DFT results

Crystal & Symmetry & Method & Remark & net moment m per formula unit [μB] \\
\hline
Mo7P & Pm-3 & DFT (PBE) & - & 0.00 \\
VNi5Pd2 & Pbam, orthorhombic & r2SCAN meta-GGA & - & 1.77 \\
LaCo2Sb2 & Fmmm & HSE06 hybrid DFT & doubtful: it relaxed to a cell whose proportions differ from the given one's by over 8%; another spin order may be lower & 3.86 \\
BaCa3Zn3 & R-3m, rhombohedral & r2SCAN meta-GGA & - & 0.3 \\
La3S3Cl & R3c, rhombohedral & r2SCAN meta-GGA & - & 0.00 \\
MoTcO5 & P4/n, tetragonal & r²SCAN+U & - & 0.00 \\
Tl5PbSi3 & P-3m1, trigonal & r2SCAN meta-GGA & - & 0.00 \\
Ti8Co6PdPt & P2/m, monoclinic & AM05 & another spin order may be lower & 3.32 \\
Ag18Au4Cd16Zn11S10 & P-4m2, tetragonal & r²SCAN+rVV10 & - & 0.00 \\
CaY3O2N2 & I4/mmm, tetragonal & r2SCAN meta-GGA & - & 0.00 \\
Mn3Co4 & I4/mmm, tetragonal & r2SCAN meta-GGA & another spin order may be lower & 15.66 \\
MgScAlO4 & Imma, orthorhombic & HSE06 hybrid DFT & - & 0.00 \\
LaFe3Ge & Cm, monoclinic & r2SCAN meta-GGA & the magnetic order is undecided & 7.3 \\
LiAlAs2 & Pca21, orthorhombic & r²SCANh & - & 0.00 \\
Mg3GeTe & Pmm2, orthorhombic & r²SCAN+rVV10 & - & 0.00 \\
YbFe2Ge2 & I4/mmm, tetragonal & PBEsol+SOC & 4f moments left out & 2.27 \\
Mn2NiAuSb2 & R3m, rhombohedral & DFT-LDA & - & 8.78 \\
La3Mg2Sb3O14 & R-3m, rhombohedral & r2SCAN meta-GGA & - & 0.00 \\
CsAlSeI2 & Immm, orthorhombic & r²SCAN+rVV10 & - & 0.00 \\
Mn2Au3Al & P4mm, tetragonal & DFT-LDA & another spin order may be lower & 7.81 \\
Mn3Pd & P4/mmm, tetragonal & r2SCAN meta-GGA & - & 0.00 \\
Cd4ZnO5 & R3m, rhombohedral & HSE06 hybrid DFT & - & 0.00 \\
rock salt hafnium carbide & Fm-3m, cubic & r²SCAN+rVV10 & - & 0.00 \\
KEuHfNbO6 & P4/nmm & DFT (PBEsol) & another spin order may be lower & 6.84 \\
WVS4 & P-3m1, trigonal & PBE+D3(BJ) & another spin order may be lower & 0.76 \\
Ti3ZnC2O2 & P-3m1, trigonal & r2SCAN meta-GGA & - & 0.00 \\
MnFe4Pt3 & Pm, monoclinic & rMS-RPBEl & - & 0.00 \\
YZr2Pd9 & P4/mmm, tetragonal & r2SCAN meta-GGA & - & 0.00 \\
Fe8Co2AlSn & I4/mmm, tetragonal & HSE06 hybrid DFT & another spin order may be lower & 26.80 \\
Zn4GeTe5 & P3m1 & r²SCAN+rVV10 & - & 0.00 \\
Li3FeIn2O6 & C2/m, monoclinic & HSE06 hybrid DFT & - & 0.00 \\
Co4In & I4/m, tetragonal & r2SCAN meta-GGA & - & 6.76 \\